{"compound": "Ni3Ca2O8", "space_group": "#12", "system": "temperature: 600, bands: hse06, carriers: holes, doping: 19", "method": "AMSET without the carriers' screening of phonons (r²SCAN's bands fitted to HSE06's, with spin-orbit coupling)", "Seebeck coefficient with 10¹⁹ holes per cm³ at 600 K by AMSET [μV/K]": 529, "peak power factor with holes at 600 K by AMSET [μW/(cm K²)]": 3.6, "peak power factor with holes at 600 K by AMSET along the best axis [μW/(cm K²)]": 5.2, "ratio of the best axis's peak power factor with holes at 600 K by AMSET to the worst axis's at that doping": 5.0, "peak figure of merit with holes at 600 K for an assumed lattice": 0.20}